Computed values

Crystal  Symmetry  Case  Method  Remark  Result
Nd7Mn9O28  Pm  temperature: 300  r²SCAN+U  without scattering by spins  largest eigenvalue of κ_lat (r2SCAN+U, phonon BTE, T = 300 K) 2.66 W m-1 K-1; orientation-averaged κ_ph at 300 K with all elements monoisotopic (Boltzmann transport, r2SCAN with a Hubbard U correction) 2.26 W m-1 K-1; κ_L along a at 300 K (BTE, r2SCAN+U) 2.45 W m-1 K-1; lattice thermal conductivity along the b axis at 300 K (BTE, r2SCAN+U) 2.11 W m-1 K-1; phonon thermal conductivity in the c direction at 300 K from the BTE with r2SCAN+U force constants 2.19 W m-1 K-1
Hf1 O4 Sn1  P2/c  temperature: 300  r²SCAN+U  -  largest eigenvalue of κ_lat (r2SCAN+U, phonon BTE, T = 300 K) 18.48 W m-1 K-1; orientation-averaged κ_ph at 300 K with all elements monoisotopic (Boltzmann transport, r2SCAN with a Hubbard U correction) 15.98 W m-1 K-1; four-phonon contribution to the total scattering rate of heat-carrying phonons at 300 K (BTE, r2SCAN+U) 2.7 %; MFP above which phonons contribute half of κ_L at 300 K from the Boltzmann transport equation with r²SCAN+U 74.5 nm; κ_L along a at 300 K (BTE, r2SCAN+U) 16.80 W m-1 K-1; lattice thermal conductivity along the b axis at 300 K (BTE, r2SCAN+U) 12.33 W m-1 K-1
Mg4 O5 V1  R-3m  temperature: 300  r²SCAN+U  without scattering by spins  largest eigenvalue of κ_lat (r2SCAN+U, phonon BTE, T = 300 K) 31.35 W m-1 K-1; orientation-averaged κ_ph at 300 K with all elements monoisotopic (Boltzmann transport, r2SCAN with a Hubbard U correction) 29.88 W m-1 K-1; κ_L along a at 300 K (BTE, r2SCAN+U) 31.35 W m-1 K-1; lattice thermal conductivity along the b axis at 300 K (BTE, r2SCAN+U) 31.35 W m-1 K-1; phonon thermal conductivity in the c direction at 300 K from the BTE with r2SCAN+U force constants 19.20 W m-1 K-1